r2SCAN meta-GGA predicts that Mn₃Pd₄Ge in #139 has a hull distance of 37 meV/atom, an atomisation energy per atom of 4.22 eV atom⁻¹, a density of states at the Fermi level of 0.31 per eV per atom, a bare electronic specific heat coefficient γ of 5.84 mJ/(mol K²) and a ρ_calc of 9.31 g/cm3.
PET-MAD, harmonic, on a structure that the potential relaxed and DFT didn't gives Sc2SnGe in C2/m a MLIP ratio of the top to the bottom of the first phonon gap (1 if gapless) of 1, a ZPE (MLIP) of 30.6 meV/atom and a vibrational entropy at 298 K by a learned potential of 133.6 J/(mol K).
r²SCAN+rVV10 predicts that TaRuS₄ in #38 has a hull distance of 97 meV/atom, an atomisation energy per atom of 5.43 eV atom⁻¹, a density of states at the Fermi level of 0.32 per eV per atom, a bare electronic specific heat coefficient γ of 4.56 mJ/(mol K²), a ρ_calc of 6.11 g/cm3 and a DFT+SOC formation energy of -0.873 eV atom⁻¹.
r2SCAN meta-GGA gives Cu₃Sn with 1/10 substitution of Sn atoms by Ga a (V_compound − V_elements)/V_elements of -9.33 %, a formation enthalpy of -0.0098 eV/atom and an E_hull (compound itself excluded from the hull) of 0.0230 eV/atom.
r²SCAN+U gives Sr₂CoReO₆ in #148 a C_V at 50 K of 45 J/(mol K), a C_V at 100 K of 104 J/(mol K), a C_V at 200 K of 173 J/(mol K), a C_V at 298 K of 205 J/(mol K), a C_V at 600 K of 236 J/(mol K) and a C_V at 1000 K of 244 J/(mol K).
r2SCAN meta-GGA gives Ca₄TbO(BO₃)₃ in #8 a C_V at 50 K of 47 J/(mol K), a C_V at 100 K of 133 J/(mol K), a C_V at 200 K of 248 J/(mol K), a C_V at 298 K of 308 J/(mol K), a C_V at 600 K of 392 J/(mol K) and a C_V at 1000 K of 425 J/(mol K).
r²SCAN, harmonic, at constant volume gives ZrNb₂N in #129 a constant-volume heat capacity at 298 K (r2SCAN, harmonic approximation) of 86.8 J/(mol K).
r2SCAN meta-GGA gives Ag₅Au₂Sn in #55 a hull distance of 26 meV/atom, an atomisation energy per atom of 3.10 eV atom⁻¹, a density of states at the Fermi level of 0.28 per eV per atom, a bare electronic specific heat coefficient γ of 5.36 mJ/(mol K²), a ρ_calc of 12.11 g/cm3 and a DFT+SOC formation energy of -0.036 eV atom⁻¹.
r2SCAN meta-GGA gives CaHfRh4Si4 in P4/mmm a hull distance of 25 meV/atom, an atomisation energy per atom of 5.89 eV atom⁻¹, a density of states at the Fermi level of 0.21 per eV per atom, a bare electronic specific heat coefficient γ of 4.8 mJ/(mol K²), a ρ_calc of 7.83 g/cm3 and a DFT+SOC formation energy of -1.000 eV atom⁻¹.
r²SCAN+rVV10 gives glassy Ge₀.₁Te₀.₉O₂ (remark: a learned potential made the glass) a lattice vibrational entropy at room temperature of 2.84 k_B per atom and a ZPVE of 62.7 meV/atom.
r2SCAN meta-GGA predicts that VW in Cmme has a frequency of the lowest Γ-point optical mode (negative values denote imaginary frequencies) of 105.5 cm^-1, a mean coefficient of linear thermal expansion at room temperature of 5.606 10⁻⁶/K, an average Grüneisen parameter at room temperature of 1.593, a heat capacity at constant pressure (300 K) of 47.54 J/(mol K) and an entropy (298.15 K) of 58.00 J/(mol K).
r2SCAN meta-GGA gives SrAu₃Ga in #194 a hull distance of 33 meV/atom, an atomisation energy per atom of 3.56 eV atom⁻¹, a density of states at the Fermi level of 0.31 per eV per atom, a bare electronic specific heat coefficient γ of 3.70 mJ/(mol K²), a ρ_calc of 11.29 g/cm3 and a DFT+SOC formation energy of -0.573 eV atom⁻¹.
r2SCAN meta-GGA predicts that a-Cu₀.₅₇Ta₀.₃₇Zr₀.₀₆ (remark: a learned potential made the glass; the alloy has partly unmixed) has a density of states at the Fermi level of 0.63 per eV per atom and an unrenormalised electronic heat capacity coefficient of 1.8 ×10⁻⁴ k_B/K per atom.
r2SCAN meta-GGA predicts that LaMg₂Co in #63 has a hull distance of 121 meV/atom, an atomisation energy per atom of 3.01 eV atom⁻¹, a density of states at the Fermi level of 0.74 per eV per atom, a bare electronic specific heat coefficient γ of 6.96 mJ/(mol K²) and a ρ_calc of 4.57 g/cm3.
r²SCAN+U predicts that Co2(OH)3Br in C2/m has a lattice vibrational entropy at 50 K of 14.4 J/(mol K), a lattice vibrational entropy at 100 K of 47.7 J/(mol K), a lattice vibrational entropy at 200 K of 111.6 J/(mol K), a lattice vibrational entropy at 298 K of 164.7 J/(mol K), a lattice vibrational entropy at 600 K of 280.8 J/(mol K) and a lattice vibrational entropy at 1000 K of 378.0 J/(mol K).
r2SCAN meta-GGA gives NiBe in Pm-3m a hull distance of 0.0 meV/atom, an atomisation energy per atom of 4.69 eV atom⁻¹, a density of states at the Fermi level of 0.53 per eV per atom, a bare electronic specific heat coefficient γ of 2.52 mJ/(mol K²) and a ρ_calc of 6.48 g/cm3. In experiments on it, the density is 6.252 g/cm³ (X-ray density).
r2SCAN meta-GGA gives Hf₂GeC in #194 a hull distance of 24 meV/atom, an atomisation energy per atom of 6.94 eV atom⁻¹, a density of states at the Fermi level of 0.35 per eV per atom, a bare electronic specific heat coefficient γ of 3.32 mJ/(mol K²), a ρ_calc of 11.59 g/cm3 and a DFT+SOC formation energy of -0.888 eV atom⁻¹.
r²SCAN+rVV10 predicts that glassy Ge₀.₂₅Se₀.₀₈S₀.₆₇ (remark: a learned potential made the glass) has a lattice vibrational entropy at room temperature of 3.84 k_B per atom and a ZPVE of 41.8 meV/atom.
r2SCAN meta-GGA predicts that ordered Rb₀.₅K₀.₅NO₃ in #15 has a lattice vibrational entropy at 50 K of 23.0 J/(mol K), a lattice vibrational entropy at 100 K of 58.5 J/(mol K), a lattice vibrational entropy at 200 K of 105.5 J/(mol K), a lattice vibrational entropy at 298 K of 137.0 J/(mol K), a lattice vibrational entropy at 600 K of 203.5 J/(mol K) and a lattice vibrational entropy at 1000 K of 260.0 J/(mol K).
r2SCAN meta-GGA gives Hf₂O(PO₄)₂ in #64 a C_V at 50 K of 31 J/(mol K), a C_V at 100 K of 92 J/(mol K), a C_V at 200 K of 170 J/(mol K), a C_V at 298 K of 216 J/(mol K), a C_V at 600 K of 281 J/(mol K) and a C_V at 1000 K of 307 J/(mol K).
r²SCAN+rVV10 predicts that glassy In₀.₅₇Al₀.₃Zr₀.₁₃O₁.₅₆₅ (remark: a learned potential made the glass) has a lattice vibrational entropy at room temperature of 2.33 k_B per atom and a ZPVE of 69.9 meV/atom.
r2SCAN meta-GGA gives L12 TiPd₃ a hull distance of 9 meV/atom, an atomisation energy per atom of 4.90 eV atom⁻¹, a density of states at the Fermi level of 0.30 per eV per atom, a bare electronic specific heat coefficient γ of 2.88 mJ/(mol K²) and a ρ_calc of 10.33 g/cm3.
PBEsol+DMFT predicts that Fe₃Sn₂ in #166 (at 3 gigapascals) has a linear specific heat coefficient γ of 112.05 mJ/(mol K²).
r2SCAN meta-GGA gives CaMgGe2 in Pnma a hull distance of 72 meV/atom, an atomisation energy per atom of 3.35 eV atom⁻¹, a density of states at the Fermi level of 0.46 per eV per atom, a bare electronic specific heat coefficient γ of 4.28 mJ/(mol K²) and a ρ_calc of 3.92 g/cm3.
PET-OMAD-S (machine-learned potential) predicts that Ti₂S in #164 has a frequency of the lowest Γ-point optical mode (negative values denote imaginary frequencies) of 210.4 cm^-1, a mean coefficient of linear thermal expansion at room temperature of 9.025 10⁻⁶/K, an in-plane (⊥ c) coefficient of linear thermal expansion at room temperature of 9.375 10⁻⁶/K, a c-axis coefficient of thermal expansion (CTE) at room temperature of 8.325 10⁻⁶/K, an average Grüneisen parameter at room temperature of 1.438 and a heat capacity at constant pressure (300 K) of 65.43 J/(mol K). Experimentally, Ti2S (η) has a linear thermal expansion coefficient of 10.5 10⁻⁶/K (293 K).
r²SCAN+rVV10 gives MgGaAlTe2Se2 in C2 a C_V at 50 K of 61.6 J/(mol K), a C_V at 100 K of 109.9 J/(mol K), a C_V at 200 K of 150.5 J/(mol K), a C_V at 298 K of 162.4 J/(mol K), a C_V at 600 K of 171.5 J/(mol K) and a C_V at 1000 K of 173.6 J/(mol K).
r²SCAN+rVV10 predicts that Y₄C₂Se in #166 has a hull distance of 26 meV/atom, an atomisation energy per atom of 6.05 eV atom⁻¹, a density of states at the Fermi level of 0.38 per eV per atom, a bare electronic specific heat coefficient γ of 6.30 mJ/(mol K²) and a ρ_calc of 5.03 g/cm3.
r²SCAN+U gives ZnFeGaO4 in Imma a lattice vibrational entropy at 50 K of 4.9 J/(mol K), a lattice vibrational entropy at 100 K of 25.2 J/(mol K), a lattice vibrational entropy at 200 K of 77.0 J/(mol K), a lattice vibrational entropy at 298 K of 124.6 J/(mol K), a lattice vibrational entropy at 600 K of 229.6 J/(mol K) and a lattice vibrational entropy at 1000 K of 315.0 J/(mol K).
r2SCAN meta-GGA predicts that CdUO₄ in #65 has a lattice vibrational entropy at 50 K of 14.4 J/(mol K), a lattice vibrational entropy at 100 K of 44.4 J/(mol K), a lattice vibrational entropy at 200 K of 101.4 J/(mol K), a lattice vibrational entropy at 298 K of 146.4 J/(mol K), a lattice vibrational entropy at 600 K of 239.4 J/(mol K) and a lattice vibrational entropy at 1000 K of 313.2 J/(mol K).
PBEsol+DMFT predicts that Li₇Ni₂ in #162 (keeping the Li₇Au₂ lattice) has a linear specific heat coefficient γ of 21.600 mJ/(mol K²).
r²SCAN+rVV10 predicts that BaCaNi₃ in #156 has a hull distance of 62 meV/atom, an atomisation energy per atom of 3.85 eV atom⁻¹, a density of states at the Fermi level of 0.64 per eV per atom, a bare electronic specific heat coefficient γ of 7.60 mJ/(mol K²) and a ρ_calc of 4.79 g/cm3.
PBEsol+DMFT predicts that BaCoO₃ in #63 has a linear specific heat coefficient γ of 65.60 mJ/(mol K²).